First-principles data

r2SCAN with independent particles and HSE06's gap predicts that HfI2Br (C2/m) (gap: HSE06, wavelength: 589, thickness: 500) has a difference in optical absorption threshold between polarizations of 0.03 eV, a linear absorption coefficient at a wavelength of 589 nm of 0.79 per μm, a theoretical maximum solar cell efficiency for a film 500 nm thick of 16.4 % and an independent-particle electronic dielectric constant of 5.26.
r2SCAN+U with independent particles and r2SCAN+U's gap gives VO (vanadium(II) oxide) (Pmmn) a difference in optical absorption threshold between polarizations of 0.19 eV, an independent-particle electronic dielectric constant of 5.81, a linear absorption coefficient at a wavelength of 589 nm of 0.00 per μm and a theoretical maximum solar cell efficiency for a film 50 nm thick of 1.7 %.